Simulation summary

1. ordered Sn₀.₅Si₀.₅Ge₂Pb (Amm2), -1.5% equibiaxial strain in (010): LDA V/N 25.8 Å3/atom